Within r2SCAN, sodium tin fluoride (NaSn₂F₅) (space group P4₂/nbc) is found to have an electric field gradient Vzz at Sn of -24.9 ×10²¹ V/m² and an electric field gradient asymmetry η at the tin nucleus of 0.31.
intermetallic MnFe₃ (space group I4/mmm) was studied in r2SCAN, where its mean imaginary part of the interband dielectric function from 800 to 2500 nm equals 31.